Nb₃Te₄ [No. 176] was studied in r2SCAN+rVV10, where its vibrational free energy (50 K) equals 27 meV/atom, its vibrational free energy (100 K) equals 22 meV/atom, its vibrational free energy (200 K) equals 1 meV/atom, its vibrational free energy (298 K) equals -32 meV/atom, its vibrational free energy (600 K) equals -175 meV/atom and its vibrational free energy (1000 K) equals -425 meV/atom.
C₈H₄KNO₂ [No. 14] was studied in r2SCAN+rVV10, where its vibrational free energy (50 K) equals 179 meV/atom, its vibrational free energy (100 K) equals 177 meV/atom, its vibrational free energy (200 K) equals 171 meV/atom, its vibrational free energy (298 K) equals 160 meV/atom, its vibrational free energy (600 K) equals 107 meV/atom and its vibrational free energy (1000 K) equals -4 meV/atom.